DFT results

| formula | symmetry | method | remark | result |
|---|---|---|---|---|
| BaIr2B2 | I4/mmm | r2SCAN+rVV10 | - | unit-cell volume 175.3 Å³; number of formula units Z 2; volume per atom 17.53 Å³ |
| VHg2Ga | P4/mmm | r²SCAN | - | unit-cell volume 70.72 Å³; number of formula units Z 1; volume per atom 17.68 Å³ |
| CaPtH6 (calcium platinum hydride) | F-43m | r²SCAN | - | unit-cell volume 357.8 Å³; number of atoms in the cell 32 |
| Hg2SSe | I-42d | r2SCAN+rVV10 | - | unit-cell volume (16 atoms) 435.9 Å³; volume per atom 27.24 Å³ |
| NbMoN (niobium molybdenum nitride) | P4/nmm | HISS | - | unit-cell volume (6 atoms) 72.54 Å³ |
| Sn4SSeTe2 | R-3m | PBEsol | - | unit-cell volume (hexagonal axes, 24 atoms) 667.6 Å³ |
| La4In5Te13 | Pbam | SevenNet-0 (machine-learned potential) | - | unit-cell volume (Z = 2) 1510 Å³ |
| Hf2Mo2C3 (hafnium molybdenum carbide) | C2/m | r²SCAN | - | unit-cell volume 178.1 Å³; number of atoms in the cell 14 |
| stishovite (SiO2) | P42/mnm | PBE | - | unit-cell volume (Z = 2) 48.36 Å³ |
| Ni10Co5O16 (nickel cobalt oxide) | C2 | r2SCAN+U | - | unit-cell volume 597.7 Å³; number of atoms in the cell 62 |
| Na3IrCl6 (sodium iridium chloride) | P-31c | r²SCAN | - | unit-cell volume (Z = 2) 482.0 Å³ |
| famatinite Cu3SbS4 | I-42m | PBEsol | - | unit-cell volume 303.2 Å³; number of formula units Z 2; volume per atom 18.95 Å³ |
| PtAs2 | Pa-3 | PBEsol | - | unit-cell volume (12 atoms) 214.2 Å³; volume per atom 17.85 Å³ |
| MgZn6Se5Te2 | R3m | r²SCAN | - | unit-cell volume (hexagonal axes, 42 atoms) 1046 Å³ |
| Rb2CaMgF6 (rubidium calcium magnesium fluoride) | Fm-3m | r²SCAN | - | unit-cell volume 610.0 Å³; number of atoms in the cell 40 |
| Mg2ClBr3 | P2/m | SevenNet-0+D3(BJ) (machine-learned potential) | - | unit-cell volume 309.7 Å³; number of formula units Z 2; volume per atom 25.81 Å³ |
| Pd3Ag | I4/mmm | vdW-DF3-opt2 | - | unit-cell volume (8 atoms) 123.1 Å³ |
| titanium dioxide (anatase) | - | MACE-MPA-0 (machine-learned potential) | - | unit-cell volume 141.7 Å³; number of atoms in the cell 12 |
| chromium(II) fluoride | P2_1/c | HSE06+D3 | D3 may have made this false | unit-cell volume (Z = 2) 77.10 Å³ |
| CsAu5 | P6/mmm | r²SCAN | - | unit-cell volume 139.4 Å³; number of formula units Z 1; volume per atom 23.23 Å³ |
| A15 V3Co | - | r2SCAN+rVV10 | - | unit-cell volume (8 atoms) 97.60 Å³ |
| Pb7ZnSn8Te16 (lead zinc tin telluride) | Cm | HSEsol | - | unit-cell volume 2068 Å³; number of atoms in the cell 64 |
| CaY2Pt3 | P4/mmm | r²SCAN | - | unit-cell volume 127.1 Å³; number of atoms in the cell 6 |
| Eu2STe | P4/mmm | SevenNet-l3i5 (machine-learned potential) | - | unit-cell volume 123.4 Å³; number of formula units Z 1; volume per atom 30.85 Å³ |
| Cu2O2S | I-4 | r2SCAN+D4 | - | unit-cell volume (Z = 4) 282.6 Å³; volume per atom 14.13 Å³ |
| BaCuTeO6 | P312 | r²SCAN | - | unit-cell volume 132.3 Å³; number of atoms in the cell 9 |
| TiMoN2 (titanium molybdenum nitride) | P6_3/mmc | r²SCAN | - | unit-cell volume 78.48 Å³; number of atoms in the cell 8 |
| PtNiGe2 (platinum nickel germanide) | Pmc2_1 | PBE | - | unit-cell volume 122.3 Å³; number of atoms in the cell 8 |
| TlAlSi2S6 | I4/mcm | r2SCAN+rVV10 | - | unit-cell volume (Z = 4) 1032 Å³ |
| V3Mo3Sn2 intermetallic | R-3 | HSE06 | - | unit-cell volume (hexagonal axes) 742.2 Å³; number of formula units Z 6; volume per atom 15.46 Å³ |
| CdZnSe2 | P3m1 | Stillinger-Weber (force field) | - | unit-cell volume 300.9 Å³; number of formula units Z 3; volume per atom 25.08 Å³ |
| GeSSe | P-3m1 | PBE+D3(BJ) | - | unit-cell volume 124.8 Å³; number of atoms in the cell 6 |